According to vdW-DF-cx, LiGaSe2 [Pna21] has a cell volume V of 375.5 Å³ and a number of formula units Z of 4.

At the PET-MAD-S 1.6+D3(BJ) (machine-learned potential) level, titanium orthosilicate [P2$_{1}$/c] shows a cell volume V of 107.1 Å³, a number of atoms in the cell of 12 and a volume per atom of 8.929 Å³.

At the r²SCAN level, CoNi$_{2}$O$_{4}$ spinel [Fd-3m] shows a cell volume V of 537.0 Å³ and a number of atoms in the cell of 56.

At the GGA-PBEsol level, theta-Ni2Si [P63/mmc] shows a cell volume V (Z = 2) of 63.72 Å³.